crystal, space group, functional, ΔHf [eV atom⁻¹]
Ba2 Nb2 O5, "P4/mmm, #123", r²SCAN, -2.75